{"compound": "Hf3Ru2Ni", "space_group": "P4/mmm", "system": "cell parameters taken from Hf3Ru2Ir", "method": "HSE06 hybrid DFT", "calculated band-gap energy [eV]": 0.00}